First-principles data

Mn₂Co₄Ga₂C (I4/mmm) | HSE06 hybrid DFT | total magnetic moment 10.00 μB per formula unit
GeSb2Te (P63mc) | r2SCAN+rVV10 | total magnetic moment 0.00 μB per formula unit